Simulation summary

When AlB2N3 [P-6m2] is calculated with PBE+D3(BJ) (remark: doubtful), the unit cell volume is 126.5 Å³, the number of formula units Z is 2 and the volume per atom is 10.54 Å³.
When Au3Ag5 [Pm] is calculated with SevenNet-l3i5 (machine-learned potential), the conventional cell volume is 144.8 Å³, the number of atoms in the cell is 8 and the volume per atom is 18.10 Å³.
We ran vdW-DF3-opt2 on cubic lithium sulphide and found that its cell volume V (Z = 4) is 181.7 Å³.
When ordered In0.25Ga0.5Al0.25As [R3m] is calculated with DFT (PBEsol), the conventional cell volume (hexagonal axes, 24 atoms) is 577.4 Å³ and the volume per atom is 24.06 Å³.
We ran DFT-LDA on LaZrCo2 [P4/mmm] and found that its unit-cell volume (4 atoms) is 68.08 Å³ and its volume per atom is 17.02 Å³.
We ran DFT (PBE) on Ti4Fe2Ge3 [Amm2] and found that its conventional cell volume (Z = 2) is 267.8 Å³.
We ran HSE06 hybrid DFT on defect pyrochlore silver metaantimonate and found that its unit cell volume (80 atoms) is 1091 Å³.
When Hg4TeSe3 [P-43m] is calculated with PET-OMat-S+D3(BJ) (machine-learned potential), the unit-cell volume is 247.3 Å³ and the number of formula units Z is 1.
We ran r2SCAN meta-GGA on CaIn2S4 [I422] and found that its cell volume (Z = 2) is 344.9 Å³.
When Al2AsN [F-43m] is calculated with PET-OMAD-S (machine-learned potential), the unit-cell volume is 1041 Å³ and the number of atoms in the cell is 64.
When TaSr5Sb3O15 [P3m1] is calculated with r2SCAN meta-GGA, the unit cell volume (24 atoms) is 320.6 Å³.
When K5Rb3O4 [P-43m] is calculated with r2SCAN meta-GGA, the cell volume V is 276.7 Å³ and the number of formula units Z is 1.